Crystal & Symmetry & Theory & Remark & Result \\
\hline
In5 P3 Te3 & Cm, no. 8 & r²SCAN & - & magnetic moment 0.00 μB per formula unit \\
Co2 Nb1 Ti1 & Fm-3m, no. 225 & r²SCAN & - & total spin moment 2.94 μB per formula unit \\
Zr3TiO8 & I-42m & HSE06 & - & net magnetic moment per f.u. 0.00 μB \\
Ca14HgCdO16 & P4/mmm & HSE06 & - & net moment per formula unit 0.00 μB \\
Ag5 Ga1 Mn2 & Pbam, no. 55 & r2SCAN+rVV10 & not the ground state & magnetic moment per formula unit 8.38 μB \\
F1 N3 S1 Zr3 & R-3m, no. 166 & r2SCAN+rVV10 & - & total magnetic moment 0.00 μB/formula unit \\
B1 C1 O6 V2 & R32, no. 155 & r²SCAN & - & net magnetic moment 5.0 μB/formula unit \\
NaIrSeS & P3m1 & r²SCAN & - & net moment per formula unit 0.00 μB \\
Cr1 Ir2 Mn1 & Pmm2, no. 25 & r²SCAN & - & total spin moment 0.00 μB/formula unit \\
Ba1 In2 O4 & P21/c, no. 14 & r²SCAN & - & total magnetic moment 0.00 μB/formula unit \\
Ge1 Sb4 Se4 & P-3m1, no. 164 & r2SCAN+rVV10 & - & magnetic moment 0.00 μB/formula unit \\
In2 O6 U1 & P-31m, no. 162 & r²SCAN & - & magnetic moment 0.00 μB per formula unit \\
C11H13CuN5O4 & P-1, no. 2 & r2SCAN+rVV10 & - & magnetic moment 0.00 μB per formula unit \\
Cu1 Gd2 O4 & I4/mmm, no. 139 & PW91 & other calculations of this phase find no net moment & magnetic moment 13.91 μB per formula unit \\
Br1 Cl2 Cs1 Li2 & Immm, no. 71 & r2SCAN+rVV10 & - & total spin moment 0.00 μB per formula unit \\
lacunar spinel GaV4Se8 & F-43m & BEEF-vdW & - & total spin moment 5.00 μB per formula unit \\
LiNbCl6 & R-3 & r2SCAN+rVV10 & - & total magnetic moment 0.00 μB per formula unit \\
Tl2Cu2GeTe4 & Ibam & r²SCAN & - & net magnetic moment 0.00 μB per formula unit \\
SrLa2Ta2N6 & I4/mmm & r²SCAN & - & magnetic moment 0.00 μB per formula unit \\
NpSc5Ru6 & Cmmm & r²SCAN & the magnetic order is undecided & net magnetic moment per f.u. 1.8 μB \\
Fe1 Ru1 & Fd-3m, no. 227 & optB88-vdW & not the ground state & total magnetic moment 1.83 μB per formula unit \\
Al1 Fe1 Na2 O4 & P21, no. 4 & r2SCAN+U & - & total spin moment 0.00 μB per formula unit \\
Cr1 N5 Ti4 & I4/mmm, no. 139 & HSE06 & - & net magnetic moment 2.10 μB per formula unit \\
Cr1 Fe3 Ni2 O24 P6 & R3, no. 146 & r2SCAN+U & - & magnetic moment per formula unit 6.00 μB \\
Ce2 Cu1 Ru1 Si2 & P-4m2, no. 115 & r²SCAN & doubtful: the cell isn't fully relaxed; another spin order may be lower & magnetic moment per formula unit 2.71 μB \\
F1 O3 Ti2 & Imm2, no. 44 & r²SCAN & the magnetic order is undecided & magnetic moment 1.00 μB/formula unit \\
Fe1 In31 S32 Te16 & Cm, no. 8 & r2SCAN+rVV10 & the magnetic order is undecided & total magnetic moment 5.00 μB per formula unit \\
Na4BN2(N3) & P2/m & r²SCAN & - & total magnetic moment 0.00 μB/formula unit \\
Ba3 Bi1 Ir1 O9 Ru1 & Cc, no. 9 & r²SCAN & - & magnetic moment 0.00 μB/formula unit \\
Al12 La5 & C2/m, no. 12 & r²SCAN & - & net magnetic moment per f.u. 0.00 μB \\
Fe1 Ni1 Pt3 Y1 & P-6m2, no. 187 & r²SCAN & - & magnetic moment 3.99 μB/formula unit \\
F5 Ir1 K1 & C2/c, no. 15 & r²SCAN & - & magnetic moment per formula unit 0.00 μB \\